r2SCAN+rVV10 run on tetragonal MnF2(110) with an orthorhombic AlInN2(010) [wurtzite (10-10)] overlayer finished: work of separation = 0.91 J/m², shortest distance across = 2.11 Å, interface dipole = -1.20 eV
r2SCAN+rVV10 with HSE06 band edges run on GeSiSe3 (space group C2/m), F(Se) defect, site 4i at 0.31 0 0.12 finished: emission width at 300 K (electron capture at charge 0) = 0.34 eV
DFT-HSE06 run on Cu2CoF6 (space group Cc) finished: calculated band gap = 3.18 eV
DFT-r2SCAN run on lithium samarium copper phosphide LiSmCu2P2 (space group P-3m1), Vac(P)⁰ defect, P-rich finished: unrelaxed formation energy = 3.55 eV, change of net moment without 4f moments = 0.0 μB
HSE06 + SOC run on BeGeN2 (space group Pna21), p-type carriers finished: Seebeck coefficient at 300 K (doping 1e+18 per cm³) = 556 μV/K, Seebeck coefficient at 300 K (doping 1e+19 per cm³) = 362 μV/K, Seebeck coefficient at 300 K (doping 1e+20 per cm³) = 194 μV/K, Seebeck coefficient at 300 K (doping 1e+21 per cm³) = 77 μV/K
DFT-r2SCAN run on Sr-Pd-Al compound Sr4Pd2Al3 (space group C2/m) finished: electrons per atom (filled shells, Pd 4d) = 9.5, band centre from the Fermi level (filled shells, Pd 4d) = -3.48 eV, electrons per atom (filled shells, Al 3p) = 2.7, band centre from the Fermi level (filled shells, Al 3p) = -2.07 eV
DFT-HSE06 run on C18H14N2O3 (space group P-1) finished: calculated band gap = 3.47 eV
DFT-r2SCAN run on Hf4O5N2 (space group I4cm) finished: density = 10.41 g/cm³, energy above competing phases = 112 meV/atom, cohesive energy = 7.57 eV/atom
DFT-r2SCAN run on Sr-Ir-Al compound SrIrAl6 (space group P4/mmm) finished: calculated band gap = 0.00 eV
r2SCAN+rVV10 run on Ba4SiP4 (space group P42/nmc) finished: nearest neighbours (Si–P) = 2.31 Å, nearest neighbours (Ba–P) = 3.25 Å
DFT-r2SCAN run on dysprosium beryllium chromium sulfide Dy3BeCrS7 (space group P63) (remark: 4f levels left out) finished: calculated least direct gap = 1.46 eV
DFT-r2SCAN run on Zr6Ge2Si (space group P-62m) finished: elastic constant (C11) = 231 GPa, elastic constant (C12) = 77.4 GPa, elastic constant (C13) = 89.2 GPa, elastic constant (C33) = 185 GPa, elastic constant (C44) = 86.6 GPa
DFT-r2SCAN run on Co3In4 (space group R-3m) finished: states at the Fermi level = 0.59 per eV per atom
DFT-r2SCAN run on ordered SrIn0.5Ga3.5 (space group P-4m2) finished: interband ε2 (0.5 eV) = 54, interband ε2 (0.75 eV) = 30, interband ε2 (1 eV) = 17, interband ε2 (1.25 eV) = 18, interband ε2 (1.5 eV) = 25, interband ε2 (2 eV) = 27
r2SCAN+rVV10 run on tetragonal Sr2ZnN2(001) with a fcc Cu(100) overlayer (remark: this method failed a lab check: work of separation) finished: work of separation = 1.31 J/m²
DFT-r2SCAN run on scandium zinc germanide Sc2Zn2Ge3 (space group C2/m) finished: nearest neighbours (Ge–Ge) = 2.45 Å, nearest neighbours (Zn–Ge) = 2.45 Å, nearest neighbours (Sc–Ge) = 2.76 Å
r2SCAN+rVV10 run on 1L-antimonene contacted by HfTe2 finished: unrelaxed work of separation = 0.236 J/m², spacing = 3.554 Å, work function of the contact = 4.876 eV, change of vacuum level on adding the sheet = -0.031 eV
DFT-r2SCAN run on double perovskite NaBa2IO6 finished: shear modulus = 53.8 GPa, Young's modulus = 134 GPa, Poisson ratio = 0.25, density = 5.95 g/cm³, hydrostatic bulk modulus = 87.7 GPa, universal anisotropy index = 0.00
DFT-r2SCAN run on platinum copper germanide Pt2CuGe (space group P4/mmm) finished: permittivity at 633 nm (ε1) = 4.6, permittivity at 633 nm (ε2) = 19
r2SCAN+U run on MgMn2SnO6 (space group R3) finished: mean phonon frequency (Mg) = 300 cm-1, mean phonon frequency (Mn) = 271 cm-1, mean phonon frequency (Sn) = 209 cm-1, mean phonon frequency (O) = 438 cm-1
r2SCAN+U+rVV10 run on Rb2MnBr2Cl2 (space group Immm) finished: energy above hull = 56 meV/atom, density = 3.57 g/cm³
DFT-r2SCAN run on Ba2La2Si4O13 (space group P-1) finished: energy above hull = 0.0 meV/atom, cohesive energy = 6.60 eV/atom, density = 4.89 g/cm³
DFT-r2SCAN run on lanthanum magnesium aluminum oxide La8MgAl7O24 (space group Pm-3m) finished: elastic constant (C11) = 313 GPa, elastic constant (C12) = 146 GPa, elastic constant (C44) = 135 GPa
PBEsol+D3(BJ) run on At (astatine) (space group Cmce), 2D form, 4 layers finished: surface electron affinity = 5.10 eV
DFT-r2SCAN run on Zr-Pt-Au compound ZrPt2Au (space group I4/mmm) (remark: metallic, and in good metals electrons carry most of the heat) finished: bulk over shear modulus = 2.48, longitudinal sound speed = 4.43 km/s, transverse sound speed = 2.27 km/s, mean sound speed = 2.54 km/s, Debye temperature = 295 K, minimum lattice thermal conductivity = 0.76 W/(m K)
r2SCAN+U run on TlFe(SO4)2 (space group R-3) finished: elastic constant (C11) = 90.8 GPa, elastic constant (C12) = 9.2 GPa, elastic constant (C13) = 20.1 GPa, elastic constant (C33) = 30.0 GPa, elastic constant (C44) = 22.9 GPa, elastic constant (C14) = 9.6 GPa
DFT-HSE06 run on SrSnO3 (strontium stannate) (space group Imma), +3.6% uniaxial strain along [010] (remark: doubtful) finished: hole mass (harmonic mean over directions) = 1.636 m_e
r2SCAN+rVV10 run on Au-In-Bi compound Au4In2Bi3 (space group C2/m) finished: interband ε2 (0.5 eV) = 116, interband ε2 (0.75 eV) = 70, interband ε2 (1 eV) = 57, interband ε2 (1.25 eV) = 46, interband ε2 (1.5 eV) = 34, interband ε2 (2 eV) = 22
r2SCAN and HSE06 run on Cu(AsF6)F (space group Imma) finished: highest polar longitudinal frequency = 792 cm-1
r2SCAN+rVV10 run on C24H32N4O6 (space group P-1) finished: energy above hull = 136 meV/atom, cohesive energy = 4.77 eV/atom, density = 1.45 g/cm³
r2SCAN + SOC run on ordered AlSb0.75As0.25 (space group P-43m), electrons as charge carriers finished: highest power factor over relaxation time (with a coefficient of at least 100 microvolt per K, 300 K) = 2.0 ×10¹⁰ W/(m K² s), highest power factor over relaxation time (with a coefficient of at least 100 microvolt per K, 600 K) = 27 ×10¹⁰ W/(m K² s)
SevenNet-0 (machine-learned potential) run on Sc-Rh-Pd compound ScRhPd2 (space group P4/mmm) finished: bulk modulus = 154 GPa